| crystal | theory | remark | result |
|---|---|---|---|
| monolayer MoSSe (Se side down)/PtTe | r2SCAN+rVV10 | - | unrelaxed work of separation 0.338 J/m²; spacing 3.461 Å; work function of the contact 4.775 eV; change of vacuum level on adding the sheet 0.769 eV |
| monolayer MoTe2/1T-TaSe2 | r2SCAN+rVV10 | - | unrelaxed work of separation 0.352 J/m²; spacing 3.384 Å; work function of the contact 4.836 eV |
| monolayer h-BN/CoSi2(111) | r2SCAN+rVV10 | - | unrelaxed work of separation 0.310 J/m²; spacing 3.404 Å; work function of the contact 5.279 eV; change of vacuum level on adding the sheet -0.493 eV |
| monolayer PdS2/PdTe2 | r2SCAN+rVV10 | - | unrelaxed work of separation 0.307 J/m²; spacing 3.118 Å; work function of the contact 4.801 eV; change of vacuum level on adding the sheet -0.069 eV |
| monolayer antimonene/Zn(0001) | r2SCAN+rVV10 | - | unrelaxed work of separation 0.466 J/m²; spacing 3.04 Å; work function of the contact 4.44 eV; change of vacuum level on adding the sheet -0.193 eV |
| monolayer HfSe2/Pd(100) | r2SCAN+rVV10 | - | unrelaxed work of separation 1.32 J/m²; spacing 2.21 Å; work function of the contact 5.19 eV; change of vacuum level on adding the sheet -0.170 eV |
| monolayer arsenene/TiSe2 | r2SCAN+rVV10 | - | unrelaxed work of separation 0.307 J/m²; spacing 3.14 Å; work function of the contact 5.54 eV; change of vacuum level on adding the sheet -0.272 eV |
| monolayer GeSe/RuAl(110) | r2SCAN+rVV10 | the sheet didn't stay whole | unrelaxed work of separation 3.77 J/m²; work function of the contact 4.83 eV; change of vacuum level on adding the sheet -0.531 eV |
| monolayer PtS2/Ru(0001) | r2SCAN+rVV10 | the sheet didn't stay whole | unrelaxed work of separation 2.14 J/m²; spacing 2.13 Å; work function of the contact 5.16 eV; change of vacuum level on adding the sheet 0.213 eV |
| monolayer antimonene/Td-MoTe2 | r2SCAN+rVV10 | - | unrelaxed work of separation 0.227 J/m²; spacing 3.529 Å; work function of the contact 4.805 eV; change of vacuum level on adding the sheet -0.040 eV |
| monolayer PbI2 on NiAl(110) | r2SCAN+rVV10 | - | unrelaxed work of separation 0.237 J/m²; spacing 3.704 Å; work function of the contact 4.880 eV; change of vacuum level on adding the sheet -0.289 eV |
| monolayer arsenene/Cd(0001) | r2SCAN+rVV10 | - | unrelaxed work of separation 0.438 J/m²; spacing 3.17 Å; work function of the contact 3.94 eV |
| monolayer WSe2 on TiN(100) | r2SCAN+rVV10 | - | unrelaxed work of separation 0.749 J/m²; spacing 2.94 Å; work function of the contact 2.81 eV; change of vacuum level on adding the sheet 0.891 eV |
| monolayer PtS2 on Ni(100) | r2SCAN+rVV10 | - | unrelaxed work of separation 2.116 J/m²; spacing 1.866 Å; work function of the contact 5.068 eV; change of vacuum level on adding the sheet 0.279 eV |
| monolayer WSe2/W(100) | r2SCAN+rVV10 | - | unrelaxed work of separation 1.66 J/m²; spacing 2.39 Å; work function of the contact 4.21 eV; change of vacuum level on adding the sheet -0.0874 eV |